DFT results

Calculations on H in an interstitial position (H_i) in Sn(SO3)2 (#14) with r²SCAN with HSE06 band edges yield an emission width at 300 K (hole capture at charge -1) of 0.72 eV.
With r²SCAN with HSE06 band edges, we obtain for O-site N (N_O) in BaSi(PO4)2 (#12) (on the 8j site with fractional coordinates 0.02, 0.25, 0.33) (remark: further charges may be stable) an emission width at 300 K (electron capture at charge 0) of 0.90 eV.
With r²SCAN with HSE06 band edges, we obtain for O-site Cl (Cl_O) in Sr2PO3N (#62) (Wyckoff 8d, x = 0.23, y = 0.53, z = 0.33) (remark: further charges may be stable) an emission width at 300 K (hole capture at charge -1) of 0.76 eV.
Calculations on Sc-site Mg (Mg_Sc) in FrSc(SeO4)2 (#147) with r²SCAN with HSE06 band edges (remark: further charges may be stable) yield an emission width at 300 K (electron capture at charge 0) of 0.76 eV.
Calculations on O-site F (F_O) in Ba4Ti3O10 (#42) (8c (0, 0.2, 0.52)) with r²SCAN with HSE06 band edges yield an emission width at 300 K (hole capture at charge 0) of 0.42 eV.
Calculations on Y on Li's site in KLiYF5 (P21/c) with r²SCAN with HSE06 band edges yield an emission width at 300 K (hole capture at charge +1) of 0.80 eV.
With r²SCAN with HSE06 band edges, we obtain for a native O interstitial (O_i) in La2O2(SO4) (#15) an emission width at 300 K (electron capture at charge -1) of 0.84 eV.
Calculations on Sc-site Mg (Mg_Sc) in ScIn(BO3)2 (#148) with r²SCAN with HSE06 band edges (remark: further charges may be stable) yield an emission width at 300 K (electron capture at charge 0) of 0.79 eV.
Calculations on S-site F (F_S) in MgCd4S5 (#160) (Wyckoff site 3a, x = 0, y = 0, z = 0.35) with r²SCAN+rVV10 with HSE06 band edges yield an emission width at 300 K (hole capture at charge -1) of 0.49 eV.
With r²SCAN+rVV10 with HSE06 band edges, we obtain for a Te-on-Cd antisite defect (Te_Cd) in Cd4Te3S (#31) (Wyckoff site 2a, x = 0, y = 0.83, z = 0.46) an emission width at 300 K (electron capture at charge +1) of 0.34 eV.
Calculations on Y-site Zr (Zr_Y) in zircon-type YPO4 with r²SCAN with HSE06 band edges yield an emission width at 300 K (hole capture at charge 0) of 0.71 eV.
Calculations on a native Th interstitial (Th_i) in Th2O(PO4)2 (#64) with r²SCAN with HSE06 band edges yield an emission width at 300 K (hole capture at charge +1) of 0.71 eV.
Calculations on Al-site Mg (Mg_Al) in GaAl3O6 (#148) (6c (0, 0, 0.43)) with r²SCAN with HSE06 band edges (remark: further charges may be stable) yield an emission width at 300 K (electron capture at charge 0) of 0.79 eV.
With r²SCAN+rVV10 with HSE06 band edges, we obtain for Al-site Mn (Mn_Al) in CaAl2Te4 (#125) (2c (0.75, 0.25, 0)) an emission width at 300 K (electron capture at charge 0) of 0.30 eV.
With r²SCAN with HSE06 band edges, we obtain for Ag in an interstitial position (Ag_i) in anatase TiO2 (remark: further charges may be stable) an emission width at 300 K (hole capture at charge +1) of 0.61 eV.
With r²SCAN with HSE06 band edges, we obtain for S-site F (F_S) in lapieite (CuNiSbS3) (Wyckoff site 4a, x = 0.21, y = 0.13, z = 0.91) an emission width at 300 K (hole capture at charge 0) of 0.22 eV.